DFT results

iridium oxide (110)/orthorhombic perovskite barium titanate (100) interface / r2SCAN+rVV10 with HSE06 band edges (remark: this method failed a lab check: a barrier's change between two metals on one substrate) / n-type Schottky barrier height: 1.40 eV / p-type Schottky barrier height: 2.11 eV
RbCu2Br3 (Cmcm) / r2SCAN+rVV10 / incompressibility: 20 GPa